formula & space group & case & method & result \\
\hline
HgGeF6 & R-3, no. 148 & - & PET-MAD-S 1.6 (machine-learned potential) & single-crystal elastic constant C44 17.98 GPa; Hill-averaged Poisson ratio 0.325; longitudinal wave velocity of the polycrystalline aggregate 2.685 km/s; isotropic aggregate VS 1.367 km/s; Debye characteristic temperature from elastic data 192.0 K \\
Y4Ir3Pd & P4/mmm, no. 123 & - & r²SCAN & D(EF) with spin-orbit interaction 0.47 per eV per atom \\
Cu2InAlSe4 & I-42m, no. 121 & indium on the aluminum site, under the most favorable growth conditions for the defect & r²SCAN with HSE06 band edges & formation energy for EF in the middle of the band gap 0.08 eV \\
ZrSe2 & R-3m & - & HSE06 + SOC & σa/τ (undoped, 600 K) 0.010 ×10¹⁸ per Ω m s; σa/τ (undoped, 900 K) 0.19 ×10¹⁸ per Ω m s; intrinsic electrical conductivity in the c direction divided by the relaxation time at 600 K 0.0033 ×10¹⁸ per Ω m s; intrinsic electrical conductivity in the c direction divided by the relaxation time at 900 K 0.071 ×10¹⁸ per Ω m s \\
Cd5Se2Te3 & Cm, no. 8 & antimony at the selenium position, on 1 of 6 sublattice sites & r²SCAN & ΔE_sub 2.2 eV \\
NiPt3 & R-3m, no. 166 & - & r²SCAN & imaginary part of the dielectric constant due to interband transitions at 3 eV 12; imaginary part of the dielectric constant due to interband transitions at 5 eV 4.9 \\
Ba4PtRe2O12 & C2/m, no. 12 & - & r²SCAN shifted to the HSE06 gap & index of refraction at 589 nm along a principal axis tilted 23° from a 2.43; refractive index (589 nm, 10° from c) 2.96; b-axis refractive index at 589 nm 3.00 \\
Ce4UO8S2 & R-3m, no. 166 & - & HSE06 & computed energy gap 0.0 eV \\
YCoF5 & C2/c, no. 15 & oxygen at the fluorine position (2-fold site), on 1 of 20 sublattice sites & r²SCAN & net μ_spin per cell 13 Bohr magnetons; max. atomic spin moment ms 2.852 Bohr magnetons \\
YbPd2Si2 & I4/mmm & - & r²SCAN & imaginary part of the dielectric constant due to interband transitions at 0.5 eV 74; imaginary part of the dielectric constant due to interband transitions at 0.75 eV 47; imaginary part of the dielectric constant due to interband transitions at 1 eV 38; imaginary part of the dielectric constant due to interband transitions at 1.25 eV 26; imaginary part of the dielectric constant due to interband transitions at 1.5 eV 18; imaginary part of the dielectric constant due to interband transitions at 2 eV 12 \\
Lu2Fe9Ga(20-23) surface & P-6m2, no. 187 & - & r²SCAN & surface formation energy 2.0 J/m2 \\
FrPaF6 & R-3, no. 148 & - & r²SCAN shifted to the HSE06 gap + SOC & index of refraction at 589 nm for light polarized perpendicular to the c-axis 1.52; refractive index for 589 nm light polarised parallel to the c-axis 1.54 \\
graphite (carbon) & P6_3/mmc, no. 194 & under uniaxial strain of +1% in the [1-100] direction & vdW-DF3-opt1 & elastic strain energy 2.540 meV/atom; applied uniaxial stress (σ > 0 for tension) 10.19 GPa \\
Ag4P2S7 & C2/c, no. 15 & - & HSE06 & computed direct gap Eg^dir 2.93 eV \\
Ta3B4(112) surface & Immm, no. 71 & B termination above TaB & r²SCAN & surface formation energy 2.8 J/m2 \\
Ba2PdUS5 & Cmc2_1, no. 36 & - & r²SCAN+rVV10 & volume per atom 25 Å³ per atom \\